Calculated properties

| compound | space group | system | functional | remark | result |
|---|---|---|---|---|---|
| CuAuSe₂ | C2/m, No. 12 | - | r2SCAN+rVV10 | - | width of hyperbolic range 0.60 eV; mean interband ε2 from 800 to 2500 nm 18 |
| BaZn₃V₂O₈(OH)₂ | R3̄m, No. 166 | vacancy on the hydrogen sublattice, at the defect's most favorable μ limit | r2SCAN with HSE06 band edges | further charges may be stable; By its imaginary polar vibration the perfect crystal would distort at 0 K, and these numbers are for the undistorted form | formation energy with Fermi level at valence band top (charge 0) 1.94 eV; formation energy with Fermi level at valence band top (charge -1) 3.13 eV |
| Nb₂V₃Al | R3̄m, No. 166 | - | HSE12s | - | volume 15.0 Å³ per atom |
| Ni₃Al₇ | Im3̄m, No. 229 | - | DFT (r2SCAN) | - | states at the Fermi level per eV per atom of its element (Ni 3d) 0.22; states at the Fermi level per eV per atom of its element (Al 3p) 0.18 |
| PbGaO₂ | R3̄m, No. 166 | - | DFT (r2SCAN) | - | shear modulus 44 GPa; Young's modulus 120 GPa |
| Sr₂Cu₃AgAs₄ | P4̄m2, No. 115 | - | DFT (r2SCAN) | - | electrons per atom (filled shells, As 4p) 4.2; band centre from the Fermi level (filled shells, As 4p) -3.19 eV |
| AuZn₇ | Fm3̄m, No. 225 | - | DFT (r2SCAN) | - | unscreened plasma energy of free electrons 9.15 eV; lowest plasmon 11.32 eV; plasmonic quality −ε1/ε2 at 633 nm 3.3; sunlight absorbed by an opaque piece 11 %; daylight through a 10 nm film 22 %; mean interband ε2 from 800 to 2500 nm 59 |
| Sc₄RhGa₃ | P4/mmm, No. 123 | (110) surface, 4.7 Å thick layer | DFT (r2SCAN) | - | mean distance to the nearest neighbour 2.770 Å; distance between the film's outermost nuclei 2.670 Å; shortest distance between two atoms 2.605 Å |